Computed values

compound & space group & case & method & result \\
\hline
(111) Fe$_3$Ge surface & #225 & terminated by a half layer of Ge over Fe & DFT (r2SCAN) & surface energy per unit area 1.9 J m-2 \\
Zn4CuSi & P4/mmm & - & AM05 & V/N 16 Å^3/atom \\
Rb$_3$FeS$_3$ & #14 & 300 K & r²SCAN+rVV10 & 50% thermal conductivity accumulation frequency 25 cm⁻¹; 90% thermal conductivity accumulation frequency 92 cm⁻¹ \\
CsRb$_2$CuCl$_5$ & #72 & - & r²SCAN+rVV10 & magnetization M 0.1 Bohr magnetons per atom \\